Calculated properties

compound, space group, theory, result
Mn2SiO6, Pnnm, r2SCAN+U, energy lowering from the most stable collinear to a spiral spin structure 1.6 meV per magnetic atom; spin rotation per unit length along the spiral propagation direction 314 ° per nm; modulation period of the spiral spin structure 11 Å; departure from collinearity between the closest mutually rotated neighbouring moments in the spiral 88 °
inverse Heusler Mn2NiSn, -, r²SCAN, energy lowering from the most stable collinear to a spiral spin structure 0.0 meV per magnetic atom; spin rotation per unit length along the spiral propagation direction 0 ° per nm; departure from collinearity between the closest mutually rotated neighbouring moments in the spiral 0.00 °; proportion of the spin-twist energy penalty cancelled by competing interactions 90 %